Simulation summary

compound  space group  functional  result
MgCo₂Mn₄O₁₂ (magnesium cobalt manganese oxide)  C2  r²SCAN+U+rVV10  opposite-spin valence band edge below the VBM 0.44 eV; energy separation between the spin-up and spin-down conduction band minima 0.61 eV
Ge3 Rh4 Sb1 Y2  P4̄m2  r2SCAN  4d orbital population per Y atom (occupied states) 1.9; centroid of the occupied Y 4d PDOS (E_F = 0) -2.60 eV; 4d orbital population per Rh atom (occupied states) 8.4; centroid of the occupied Rh 4d PDOS (E_F = 0) -2.94 eV; 4s orbital population per Ge atom (occupied states) 1.4; centroid of the occupied Ge 4s PDOS (E_F = 0) -9.37 eV